Computed values

Ba2UO5 in C2/c
functional: r²SCAN
m_e*[001]: 14 m_0

amorphous Mo42Cu36Al22
functional: r²SCAN
remark: a learned potential made the glass; the alloy has partly unmixed; this method failed its lab check
total thermal conductivity k (100 K): 1.99 W/(m K)
total thermal conductivity k (150 K): 2.81 W/(m K)
total thermal conductivity k (200 K): 3.60 W/(m K)
total thermal conductivity k (250 K): 4.38 W/(m K)
total thermal conductivity k (400 K): 6.79 W/(m K)
total thermal conductivity k (500 K): 8.44 W/(m K)

Ag8Tl in I4/mmm
functional: GFN1-xTB (tight binding)
mean atomic volume: 19.7 Å^3/atom

ZrAl2Si in Cmcm
functional: r²SCAN
450 nm reflectance: 60 %
550 nm reflectance: 64 %
633 nm reflectance: 65 %
650 nm reflectance: 65 %

Mo3B4 in Immm
functional: HSE12s
mean atomic volume: 9.4 Å^3/atom

RbPbPO4 in P2_1/m
functional: r²SCAN
average Bader volume of Rb: 26.5 Å^3
average Bader volume of Pb: 24.9 Å^3
average Bader volume of P: 2.9 Å^3
average Bader volume of O: 17.2 Å^3

KCa2(HPO4)(H2PO4)3·2H2O in P1
functional: r²SCAN
average K Bader charge: 0.90 e
average Ca Bader charge: 1.69 e
average H Bader charge: 0.65 e
average P Bader charge: 3.87 e
average O Bader charge: -1.50 e

CeSb in Fm-3m
functional: GGA-PBEsol
mean atomic volume: 30.7 Å^3/atom

potassium metaborate in R-3c, for T = 300 K
functional: r²SCAN
isochoric heat capacity per unit volume: 1.92 MJ/(m³ K)

Ba2RuRhGe2 in P-4m2
functional: AM05+SOC
density of electronic states g(E) within roughly 0.2 eV on either side of the Fermi level: 0.593 states/eV per atom

Na2PbHf3O8 in R3m
functional: r²SCAN
number of electrons in occupied 2p states per O atom: 5.0
normalized first moment of the occupied O 2p projected density of states about the VBM: -2.74 eV

Ba4Ta2O9 in P6_3/m, electrons in the conduction band
functional: HSE06 + spin-orbit coupling
thermopower S with 1e+18 carriers/cm³ at 900 K: -728 μV K⁻¹
thermopower S with 1e+19 carriers/cm³ at 900 K: -529 μV K⁻¹
thermopower S with 1e+20 carriers/cm³ at 900 K: -332 μV K⁻¹
thermopower S with 1e+21 carriers/cm³ at 900 K: -144 μV K⁻¹

Rb3InP2 in Ibam
functional: GGA-PBEsol
direction-averaged hole mass m_h (harmonic mean): 1.435 m_0
G_VRH: 9.74 GPa
modulus of elasticity (Hill average): 24.77 GPa
isotropic Poisson ratio (VRH): 0.271
aggregate compressional wave velocity V_P: 2.953 km/s

Sc2Au3Zn in P-3m1
functional: r²SCAN+SOC
density of electronic states g(E) within roughly 0.2 eV on either side of the Fermi level: 0.548 states/eV per atom

TlGdMnS3 in Cmcm
functional: r²SCAN+rVV10
first-neighbor distance r(Mn–S): 2.35 angstrom
first-neighbor distance r(Gd–S): 2.76 angstrom
first-neighbor distance r(Tl–S): 3.26 angstrom

Ce2AgP2N in C2/m
functional: r²SCAN
ħω_p: 0.32 eV
Fermi-surface rms average of v_F: 0.26 ×10⁵ m/s
ρλ: 139 ×10⁻¹⁶ Ω m²
minimum plasma frequency: 0.22 eV
Drude plasma energy (maximum over directions): 0.43 eV
electrical resistivity times electron mean free path (ρ·λ) for transport along the best axis: 87.0 ×10⁻¹⁶ Ω m²